Q: What does vdW-DF2 give for MoIr [#123] (remark: without LO-TO splitting)?
A: The highest zone-center phonon is 143 cm⁻¹.

Task: estimate the PET-OMat-S (machine-learned potential) result for Rh2Pd3 [#166] (remark: without LO-TO splitting).
Answer: highest zone-center phonon 231 cm⁻¹

Task: estimate the r2SCAN result for Pd4Ni [#71] (remark: without LO-TO splitting).
Answer: highest zone-center phonon 212 cm⁻¹

Q: What does PET-MAD-S 1.6+D3(BJ) (machine-learned potential) give for In3GaN2As2 [Cm] (-1% biaxial strain in the (010) plane) (remark: without LO-TO splitting)?
A: The highest zone-center phonon is 554 cm⁻¹.

Q: What does PBEsol give for Ge2Sn5Si [#35] (+3% (001) biaxial strain) (remark: without LO-TO splitting)?
A: The highest zone-center phonon is 314 cm⁻¹.

Q: What does HSEsol give for CsRb3Se2 [#115] (remark: without LO-TO splitting)?
A: The highest zone-center phonon is 110 cm⁻¹.

Q: What does PBEsol give for Cs2AuGaH6 [#8] (remark: without LO-TO splitting)?
A: The highest zone-center phonon is 2019 cm⁻¹.

Task: estimate the HSE12s result for Hf2CuSn [P4/mmm] (remark: without LO-TO splitting).
Answer: highest zone-center phonon 191 cm⁻¹